HfTeO5 in C2/c, at 600 K / r²SCAN / median heat-carrier speed in the most thermally conductive direction: 4.5 km s⁻¹ / median lifetime of heat-carrying phonons along the direction of highest thermal conductivity: 2.8 ps
Li2CdSiO4 in Pnma, at 300 K / r²SCAN / median heat-carrier speed in the most thermally conductive direction: 2.2 km s⁻¹ / median lifetime of heat-carrying phonons along the direction of highest thermal conductivity: 16 ps